Simulation summary

Mg2SiO4 (Cmc21), Al on Mg's site, site 4a at 0 0.36 0.17 by r²SCAN with HSE06 band edges (remark: further charges may be stable) -> transition level (+/-) above E_v 5.88 eV, transition level (+/-) below E_c 0.87 eV
orthorhombic Ca2Al2Sn2O9 (Pbcn, orthorhombic), missing oxygen atom, on the 8d position, fractional coordinates 0.01, 0.23, 0.93 by HSE06 (remark: further charges may be stable) -> transition level (2+/0) above E_v 3.22 eV, transition level (2+/0) below E_c 1.62 eV
hexagonal lanthanum oxide (P-3m1, trigonal), missing lanthanum atom paired with substitutional silicon on the lanthanum site by HSE06 (remark: the host may rearrange around Si_La–v_La(+1); Si_La–v_La can rearrange into a lower defect) -> transition level (+/2-) above E_v 1.36 eV, transition level (+/2-) below E_c 3.94 eV
orthorhombic CdZn3Se4 (Amm2, orthorhombic), substitutional lithium on the cadmium site by DD-RSH-CAM (remark: further charges may be stable) -> transition level (+/-) above E_v 0.24 eV, transition level (+/-) below E_c 2.37 eV
monoclinic gallium oxide, substitutional zirconium on the gallium site paired with substitutional iron on the gallium site by r²SCAN -> donor level (+/0) above E_v 2.59 eV
monoclinic Ag2Al2Te3S (C2, monoclinic), hydrogen in an interstitial position by r²SCAN+rVV10 with HSE06 band edges -> transition level (+/-) above E_v 0.85 eV, transition level (+/-) below E_c 1.31 eV
orthorhombic Ba(NO3)Cl (Pnma, orthorhombic), substitutional sulfur on the chlorine site by HSE06 -> triple donor level (3+/2+) above E_v 0.61 eV, triple donor level (3+/2+) below E_c 4.28 eV, double donor level (2+/+) above E_v 0.78 eV, double donor level (2+/+) below E_c 4.12 eV, donor level (+/0) above E_v 2.54 eV, donor level (+/0) below E_c 2.36 eV
orthorhombic Cd2SiAs4 (Pnma, orthorhombic), substitutional germanium on the arsenic site, 4c (0.11, 0.25, 0.43) by HSE06 -> acceptor level (0/-) above E_v 0.02 eV, acceptor level (0/-) below E_c 0.75 eV
B3 zinc oxide, substitutional indium on the zinc site by r²SCAN with HSE06 band edges (remark: further charges may be stable) -> donor level (+/0) above E_v 2.37 eV, donor level (+/0) below E_c 0.03 eV; vs measured: ZnO (wurtzite, P63mc): defect level below the conduction band = 63.2 meV, or 0.0632 eV (for In, donor, Zn site, liquid-helium temperature)
tetragonal In2AsP (P-4m2, tetragonal), missing phosphorus atom by r²SCAN+rVV10 with HSE06 band edges (remark: further charges may be stable) -> transition level (+/-) above E_v 0.71 eV, transition level (+/-) below E_c 0.18 eV
orthorhombic lutetium molybdate, molybdenum-on-lutetium antisite by r²SCAN with HSE06 band edges -> double donor level (2+/+) above E_v 2.43 eV, double donor level (2+/+) below E_c 3.06 eV, donor level (+/0) above E_v 3.21 eV, donor level (+/0) below E_c 2.27 eV
tetragonal lithium metaborate (LiBO2) (I-42d, tetragonal), substitutional manganese on the lithium site by HSE06 -> triple acceptor level (2-/3-) above E_v 8.27 eV, triple acceptor level (2-/3-) below E_c 0.94 eV, transition level (3-/4-) above E_v 9.20 eV, transition level (3-/4-) below E_c 0.01 eV
NASICON-type NaHf2(AsO4)3, missing oxygen atom, 36f lattice site located at 0.01, 0.19, 0.19 by r²SCAN with HSE06 band edges (remark: further charges may be stable) -> transition level (2+/0) above E_v 1.88 eV, transition level (2+/0) below E_c 4.32 eV
monoclinic Li6Ho(BO3)3 (P2_1/c, monoclinic), missing oxygen atom, 4e site (0.41, 0.55, 0.32) by HSE06 (remark: 4f levels left out) -> double acceptor level (-/2-) above E_v 6.52 eV, double acceptor level (-/2-) below E_c 0.07 eV
Y2Se3 (Fddd), As on Se's site, site 32h at 0.12 0.37 0.21 by DD-RSH-CAM -> transition level (3+/+) above E_v 0.53 eV, transition level (3+/+) below E_c 1.90 eV, donor level (+/0) above E_v 0.86 eV, donor level (+/0) below E_c 1.56 eV, acceptor level (0/-) above E_v 1.16 eV, acceptor level (0/-) below E_c 1.27 eV
non-crystalline In40O60, substitutional magnesium on the indium site, ⟨…⟩ over sites by HSE06 (remark: this method failed its lab check; a learned potential made the glass) -> acceptor level (0/-) above E_v 0.95 eV, acceptor level (0/-) below E_c 1.17 eV
tetragonal CdZn4Se5 (I-4m2, tetragonal), substitutional indium on the cadmium site by HSE06 -> donor level (+/0) above E_v 2.09 eV, donor level (+/0) below E_c 0.02 eV
RbSn2(PO4)3 (R-3), Sb on Sn's site, site 6c at 0 0 0.34 by r²SCAN with HSE06 band edges -> transition level (+/-) above E_v 3.88 eV, transition level (+/-) below E_c 1.82 eV
tetragonal SrZnAsF (P4/nmm, tetragonal), substitutional oxygen on the arsenic site by r²SCAN with HSE06 band edges (remark: further charges may be stable) -> transition level (+/-) above E_v 0.99 eV, transition level (+/-) below E_c 0.52 eV
monoclinic ScSe2 (C2/m, monoclinic), substitutional antimony on the selenium site, Wyckoff position 4i (0.46, 0, 0.79) by r²SCAN with HSE06 band edges (remark: further charges may be stable) -> transition level (3+/+) above E_v 0.21 eV, transition level (3+/+) below E_c 0.69 eV, transition level (+/-) above E_v 0.40 eV, transition level (+/-) below E_c 0.50 eV
monoclinic KLYF (KLiYF5) (P2_1/c, monoclinic), yttrium-on-lithium antisite by r²SCAN with HSE06 band edges -> double donor level (2+/+) above E_v 7.22 eV, double donor level (2+/+) below E_c 2.34 eV, donor level (+/0) above E_v 7.95 eV, donor level (+/0) below E_c 1.62 eV, acceptor level (0/-) above E_v 8.76 eV, acceptor level (0/-) below E_c 0.80 eV
orthorhombic scandium tantalate (ScTaO4) (Pnc2, orthorhombic), native oxygen interstitial by r²SCAN with HSE06 band edges (remark: further charges may be stable) -> transition level (2+/0) above E_v 1.16 eV, transition level (2+/0) below E_c 4.08 eV, transition level (0/2-) above E_v 2.55 eV, transition level (0/2-) below E_c 2.69 eV
tetragonal AgHg2GaS4 (I-42m, tetragonal), mercury-on-silver antisite by HSE06 -> donor level (+/0) above E_v 1.19 eV, donor level (+/0) below E_c 0.00 eV
hafnon (hafnium silicate), hydrogen in an interstitial position paired with a silicon-on-hafnium antisite by HSE06 (remark: some electrons of Si_Hf–H_i(-3) may be the host's own) -> transition level (-/3-) above E_v 6.70 eV, transition level (-/3-) below E_c 0.54 eV
tetragonal AgCuAl2Se4 (I-42m, tetragonal), missing selenium atom by r²SCAN with HSE06 band edges -> transition level (2+/0) above E_v 0.24 eV, transition level (2+/0) below E_c 1.51 eV, acceptor level (0/-) above E_v 1.06 eV, acceptor level (0/-) below E_c 0.68 eV
gallium nitride (GaN), substitutional indium on the gallium site paired with substitutional arsenic on the nitrogen site by HSE06 -> donor level (+/0) above E_v 0.50 eV, donor level (+/0) below E_c 2.70 eV
tetragonal MgCdSn2As4 (I-4, tetragonal), missing tin atom, Wyckoff position 2d (0, 0.5, 0.75) by r²SCAN+rVV10 with HSE06 band edges -> transition level (2+/0) above E_v 0.10 eV, transition level (2+/0) below E_c 0.74 eV
orthorhombic KBi2CuS4 (Cmc2_1, orthorhombic), potassium-on-copper antisite by HSE06 -> transition level (0/2-) above E_v 1.50 eV, transition level (0/2-) below E_c 0.00 eV
non-crystalline Hf33.33O66.67, substitutional boron on the hafnium site, ⟨…⟩ over sites by r²SCAN (remark: the same calculation in HSE06 failed its lab check; a learned potential made the glass) -> acceptor level (0/-) above E_v 0.44 eV
monoclinic Ag2Ti4O9 (C2/m, monoclinic), substitutional fluorine on the oxygen site, Wyckoff position 4i (0.48, 0, 0.14) by r²SCAN with HSE06 band edges (remark: further charges may be stable) -> donor level (+/0) above E_v 2.60 eV, donor level (+/0) below E_c 0.57 eV
magnesium oxide (MgO), carbon in an interstitial position by HSE06 -> donor level (+/0) above E_v 2.89 eV, donor level (+/0) below E_c 3.65 eV, acceptor level (0/-) above E_v 5.26 eV, acceptor level (0/-) below E_c 1.28 eV, double acceptor level (-/2-) above E_v 5.73 eV, double acceptor level (-/2-) below E_c 0.82 eV
sellaite (magnesium fluoride), substitutional oxygen on the fluorine site by r²SCAN with HSE06 band edges -> triple donor level (3+/2+) above E_v 0.07 eV, triple donor level (3+/2+) below E_c 9.40 eV, acceptor level (0/-) above E_v 5.16 eV, acceptor level (0/-) below E_c 4.32 eV